Calculated properties

| Compound | Space group | Theory | Remark | Result |
|---|---|---|---|---|
| tetragonal Ta8Pd | #139 | r²SCAN | - | volume of the unit cell (Z = 2) 317.4 Å³ |
| tetragonal InHf2Ti | #123 | HSE | - | volume of the unit cell 83.83 Å³; number of atoms in the cell 4; volume per atom 20.96 Å³ |
| Pb2HfZrO6 | P4/mmm | MACE-MPA-0 (machine-learned potential) | - | volume of the unit cell (10 atoms) 146.3 Å³ |
| cubic TmPt2 | #227 | PET-OMat (a learned potential that was trained on PBE), at its own relaxed structure and not DFT's | - | volume of the unit cell (24 atoms) 445.7 Å³; volume per atom 18.57 Å³ |
| ZrV2S4Se2 | P-3m1 | vdW-DF2 | - | volume of the unit cell 205.4 Å³; number of formula units Z 1 |
| tetragonal HfZr2TiS8 | #111 | GGA-PBE | - | volume of the unit cell 241.2 Å³; number of formula units Z 1; volume per atom 20.10 Å³ |
| monoclinic YScNiAl2 | #12 | r²SCAN | - | volume of the unit cell (Z = 4) 394.8 Å³ |
| TaVFe2P2 | Pmn21 | r²SCAN | - | volume of the unit cell 142.4 Å³; number of atoms in the cell 12; volume per atom 11.87 Å³ |
| LaGdCo6B4 | P6/mmm | r²SCAN | doubtful | volume of the unit cell (12 atoms) 132.8 Å³ |
| rhombohedral Mg5In | #155 | r²SCAN | - | volume of the unit cell (hexagonal axes, 18 atoms) 404.3 Å³ |
| trigonal SrGeTeS6 | #149 | r²SCAN | - | volume of the unit cell (Z = 1) 224.4 Å³; volume per atom 24.94 Å³ |
| triclinic In2GaAsPSb | #1 | r²SCAN | - | volume of the unit cell 165.0 Å³; number of atoms in the cell 6; volume per atom 27.51 Å³ |
| triclinic C5H9N2NaO6 | #2 | r2SCAN+rVV10 | - | volume of the unit cell (46 atoms) 430.1 Å³ |
| rhombohedral VSTe | #166 | rVV10 | - | volume of the unit cell (hexagonal axes) 407.2 Å³; number of formula units Z 6 |
| tetragonal CsHS | #87 | GGA-PBEsol | - | volume of the unit cell 586.6 Å³; number of atoms in the cell 24 |
| tetragonal Mn2AgAuCu2Al2 | #115 | PET-OMat-S (machine-learned potential) | - | volume of the unit cell (8 atoms) 117.7 Å³ |
| trigonal Y3AsS2 | #164 | DFT-LDA | - | volume of the unit cell 126.1 Å³; number of formula units Z 1; volume per atom 21.02 Å³ |
| NiV2O5 | Cc | r2SCAN+U | - | volume of the unit cell (Z = 4) 322.9 Å³; volume per atom 10.09 Å³ |
| trigonal In2Ge | #164 | r²SCAN | - | volume of the unit cell (3 atoms) 75.15 Å³; volume per atom 25.05 Å³ |
| orthorhombic IrWO5 | #38 | MACE-MPA-0 (machine-learned potential) | - | volume of the unit cell (14 atoms) 191.5 Å³ |
| Zn2SnSe4 | I-4 | GGA-PBEsol | - | volume of the unit cell 346.3 Å³; number of atoms in the cell 14 |
| tetragonal Hf6MoAl | #139 | MACE-MPA-0 (machine-learned potential) | - | volume of the unit cell 324.8 Å³; number of formula units Z 2; volume per atom 20.30 Å³ |
| trigonal MgBe2N2 | #164 | r²SCAN | - | volume of the unit cell (Z = 1) 37.85 Å³; volume per atom 7.570 Å³ |
| tetragonal Si | #138 | r²SCAN | - | volume of the unit cell 250.1 Å³; number of atoms in the cell 12 |